Within AM05+U, BaSr3Cu2Si4O14 in Cm (remark: another spin order may be lower) is found to have a total magnetic moment per formula unit of 2.00 μB.

Within optB88-vdW, Cs3RhO4 in I4/mmm (remark: another spin order may be lower) is found to have a total magnetic moment per formula unit of 2.0 μB.

V2CoNi2Si4 in P3m1 was studied in HSE (remark: another spin order may be lower), where its total magnetic moment per formula unit equals 2.44 μB.

W4Co2Ni3Be3 in Amm2 was studied in r²SCAN, where its total magnetic moment per formula unit equals 4.69 μB.

CsLaRh4As4 in P4/mmm was studied in r²SCAN+rVV10, where its total magnetic moment per formula unit equals 0.28 μB.

Li7CaCu in P4mm was studied in r²SCAN, where its total magnetic moment per formula unit equals 0.00 μB.

Within r²SCAN, LaRh3Si2 in Imma is found to have a total magnetic moment per formula unit of 0.00 μB.

Within r²SCAN, Na3Zn2SbO6 in C2/m is found to have a total magnetic moment per formula unit of 0.00 μB.

Nb2Pd2In in P4/mbm was studied in r²SCAN, where its total magnetic moment per formula unit equals 0.00 μB.

Within vdW-DF3-opt2, Cs2Cu7Sb2 in P321 is found to have a total magnetic moment per formula unit of 0.00 μB.

Cu(BF4)F in C2/c was studied in r²SCAN+U, where its total magnetic moment per formula unit equals 0.00 μB.

Pb4La4Ti7O24 in P1 was studied in r²SCANh, where its total magnetic moment per formula unit equals 0.00 μB.

Hf2AsTe2 in R-3m was studied in GGA-PBEsol, where its total magnetic moment per formula unit equals 0.00 μB.

MgGa2SiO6 in P21/c was studied in r²SCAN, where its total magnetic moment per formula unit equals 0.00 μB.

PbBiO2Br in Cmcm was studied in r²SCANh, where its total magnetic moment per formula unit equals 0.00 μB.

Within PBE+U, trirutile Li2CrF6 in P42/mnm is found to have a total magnetic moment per formula unit of 2.00 μB.